First-principles data

## a-Ti₀.₄₃Zr₀.₃Si₀.₂₇
DFT-r2SCAN results
remark: a learned potential made the glass; not converged
300 K thermopower: 2.0 μV K⁻¹

## amorphous Ni48B29P23
DFT-r2SCAN results
remark: a learned potential made the glass; not converged
300 K thermopower: -3.4 μV K⁻¹

## a-Ta₀.₄₆Ti₀.₄₄Ni₀.₁
DFT-r2SCAN results
remark: a learned potential made the glass; some cells are partly ordered; not converged
300 K thermopower: 3.9 μV K⁻¹